Computed values

Task: estimate the GGA-PBE result for KNiCrF6 (space group P4_2/mmc).
Answer: formation energy -2.4 eV atom⁻¹

Q: What does r2SCAN+rVV10 give for TlAg2AuS2 (space group C2/m)?
A: The volume is 23 Å3/atom.

Q: What does r2SCAN+U give for BeMnF4 (space group I-42m)?
A: The magnetization M is 0.0 μ_B/atom.

Task: estimate the PBEsol+D3(BJ) result for a nanosheet of GaSbTe3 (space group R3m) (3L) (remark: doubtful).
Answer: mean density of states in a window of roughly ±0.2 eV centred on EF 0.320 states/eV per atom